Calculated properties

[r2SCAN] LaNi5Ga2 in Immm: field gradient Vzz (La) = -2.57 ×10²¹ V/m², field gradient's asymmetry (La) = 0.30, quadrupole coupling size (La) = 12.8 MHz, highest NQR line (La) = 2.72 MHz, field gradient Vzz (Ga) = 3.27 ×10²¹ V/m², field gradient's asymmetry (Ga) = 0.07